First-principles data

Crystal & Symmetry & Functional & Conventional cell volume [Å³] & Number of atoms in the cell & Volume per atom [Å³] \\
\hline
tetragonal ZnCu$_{2}$CrN & P4/mmm & AM05 & 56.11 & 5 & 11.22 \\